crystal, symmetry, theory, result
orthorhombic FeMn3, #38, DFT-r2SCAN, distance to the convex hull 150 meV/atom; cohesive energy 3.44 eV atom⁻¹; DOS at EF 0.96 per eV per atom; Sommerfeld parameter γ from the bare DOS at EF 9.04 mJ/(mol K²); mass density 6.89 g/cm^3
MoPt2Ge3, Pmc21, DFT-r2SCAN, distance to the convex hull 0.0 meV/atom; cohesive energy 5.15 eV atom⁻¹; DOS at EF 0.21 per eV per atom; Sommerfeld parameter γ from the bare DOS at EF 3.06 mJ/(mol K²); mass density 12.23 g/cm^3; DFT+SOC formation energy -0.360 eV atom⁻¹
MnTiN2, I41/amd, DFT-r2SCAN, distance to the convex hull 30 meV/atom; cohesive energy 5.61 eV atom⁻¹; DOS at EF 0.30 per eV per atom; Sommerfeld parameter γ from the bare DOS at EF 2.84 mJ/(mol K²); mass density 5.68 g/cm^3
orthorhombic Zn6Pd5, #71, DFT-r2SCAN, distance to the convex hull 37 meV/atom; cohesive energy 3.18 eV atom⁻¹; DOS at EF 0.31 per eV per atom; Sommerfeld parameter γ from the bare DOS at EF 8.1 mJ/(mol K²); mass density 9.51 g/cm^3
orthorhombic CuY2N, #63, DFT-r2SCAN, distance to the convex hull 112 meV/atom; cohesive energy 5.22 eV atom⁻¹; DOS at EF 0.44 per eV per atom; Sommerfeld parameter γ from the bare DOS at EF 4.12 mJ/(mol K²); mass density 5.91 g/cm^3
orthorhombic In3Zn11, #71, DFT-r2SCAN, distance to the convex hull 96 meV/atom; cohesive energy 1.58 eV atom⁻¹; DOS at EF 0.33 per eV per atom; Sommerfeld parameter γ from the bare DOS at EF 10.9 mJ/(mol K²); mass density 7.26 g/cm^3
hexagonal CuCaSi, #194, DFT-r2SCAN, distance to the convex hull 12 meV/atom; cohesive energy 3.97 eV atom⁻¹; DOS at EF 0.62 per eV per atom; Sommerfeld parameter γ from the bare DOS at EF 4.38 mJ/(mol K²); mass density 3.63 g/cm^3
Ta5B6, Cmmm, DFT-r2SCAN, distance to the convex hull 0.0 meV/atom; cohesive energy 7.84 eV atom⁻¹; DOS at EF 0.23 per eV per atom; Sommerfeld parameter γ from the bare DOS at EF 5.9 mJ/(mol K²); mass density 13.76 g/cm^3; DFT+SOC formation energy -0.851 eV atom⁻¹
monoclinic IrCoFe4, #12, DFT-r2SCAN, distance to the convex hull 13 meV/atom; cohesive energy 5.25 eV atom⁻¹; DOS at EF 0.46 per eV per atom; Sommerfeld parameter γ from the bare DOS at EF 6.54 mJ/(mol K²); mass density 10.67 g/cm^3; DFT+SOC formation energy -0.168 eV atom⁻¹
hexagonal CrHfGe, #189, DFT-r2SCAN, distance to the convex hull 40 meV/atom; cohesive energy 5.06 eV atom⁻¹; DOS at EF 0.45 per eV per atom; Sommerfeld parameter γ from the bare DOS at EF 3.18 mJ/(mol K²); mass density 10.24 g/cm^3; DFT+SOC formation energy -0.482 eV atom⁻¹
tetragonal RhMn4Zr5, #123, DFT-r2SCAN, distance to the convex hull 106 meV/atom; cohesive energy 4.85 eV atom⁻¹; DOS at EF 0.92 per eV per atom; Sommerfeld parameter γ from the bare DOS at EF 21.6 mJ/(mol K²); mass density 6.93 g/cm^3
Zr3RhPd2, Cmmm, DFT-r2SCAN, distance to the convex hull 82 meV/atom; cohesive energy 5.78 eV atom⁻¹; DOS at EF 0.98 per eV per atom; Sommerfeld parameter γ from the bare DOS at EF 13.86 mJ/(mol K²); mass density 8.92 g/cm^3